[PET-OMAD-S (machine-learned potential)] Y-Al compound Y3Al (space group Pm-3m, No. 221): lowest optical phonon at the zone centre (negative if imaginary) = 118.9 cm⁻¹, mean linear thermal expansion coefficient at 300 K = 14.12 10⁻⁶/K, mean Grüneisen parameter at 300 K = 1.357, heat capacity at constant pressure at 300 K = 97.60 J/(mol K), entropy at 298.15 K = 152.20 J/(mol K)
[r²SCAN] Zr2MnSi2 (zirconium manganese silicide) (space group P4/mbm, No. 127): energy above hull = 70 meV/atom, cohesive energy = 5.57 eV/atom, states at Fermi level = 0.55 per eV per atom, unenhanced Sommerfeld coefficient = 6.45 mJ/(mol K²), density = 5.71 g/cm³
[r²SCAN] Sc-Ni-Cu-Al compound Sc3Ni2CuAl3 (space group P-62m, No. 189): energy above hull = 20 meV/atom, cohesive energy = 4.59 eV/atom, states at Fermi level = 0.58 per eV per atom, unenhanced Sommerfeld coefficient = 12.24 mJ/(mol K²), density = 4.59 g/cm³
[r²SCAN] InRh2Te3 (indium rhodium telluride) (space group P-3m1, No. 164): energy above hull = 89 meV/atom, cohesive energy = 3.74 eV/atom, states at Fermi level = 0.64 per eV per atom, unenhanced Sommerfeld coefficient = 9.00 mJ/(mol K²), density = 8.14 g/cm³, formation energy with spin-orbit coupling = -0.394 eV/atom
[r²SCAN] Fe-Ni-Rh compound Fe2Ni5Rh5 (space group C2/m, No. 12): energy above hull = 53 meV/atom, cohesive energy = 5.02 eV/atom, states at Fermi level = 0.80 per eV per atom, unenhanced Sommerfeld coefficient = 22.6 mJ/(mol K²), density = 10.25 g/cm³
[r²SCAN] TiFeSi (space group Pnma): energy above hull = 0.0 meV/atom, cohesive energy = 5.32 eV/atom, states at Fermi level = 0.25 per eV per atom, unenhanced Sommerfeld coefficient = 1.80 mJ/(mol K²), density = 5.45 g/cm³ [measured: TiFeSi (ordered Fe2P-type superstructure, orthorhombic, Ima2): density = 5.57 g/cm³ (directly measured density)]
[PBEsol+DMFT] TaNbVN3 (tantalum niobium vanadium nitride) (space group P-6, No. 174): electronic heat capacity coefficient γ = 2.988 mJ/(mol K²)
[r²SCAN] Mg-Au-Zn compound Mg4Au3Zn (space group P4/mmm, No. 123): energy above hull = 29 meV/atom, cohesive energy = 2.80 eV/atom, states at Fermi level = 0.29 per eV per atom, unenhanced Sommerfeld coefficient = 5.44 mJ/(mol K²), density = 8.98 g/cm³, formation energy with spin-orbit coupling = -0.488 eV/atom
[r2SCAN+U] Ag3MnF8 (space group C222): energy above hull = 75 meV/atom, states at Fermi level = 0.48 per eV per atom, unenhanced Sommerfeld coefficient = 13.7 mJ/(mol K²), density = 4.40 g/cm³
[r²SCAN] Y-Au-Ga compound YAuGa3 (space group I4mm, No. 107): energy above hull = 0.0 meV/atom, cohesive energy = 3.83 eV/atom, states at Fermi level = 0.17 per eV per atom, unenhanced Sommerfeld coefficient = 2.05 mJ/(mol K²), density = 8.60 g/cm³, formation energy with spin-orbit coupling = -0.631 eV/atom
[r2SCAN+rVV10] nickel disulphide (NiS2) (space group R-3m, No. 166): energy above hull = 122 meV/atom, cohesive energy = 4.03 eV/atom, states at Fermi level = 0.23 per eV per atom, unenhanced Sommerfeld coefficient = 1.65 mJ/(mol K²), density = 4.05 g/cm³ [measured: NiS2 (Pa-3): density = 4.39 g/cm³]
[PBEsol+DMFT] Ir4Ni2Pd3 (space group Immm): electronic heat capacity coefficient γ = 34.992 mJ/(mol K²)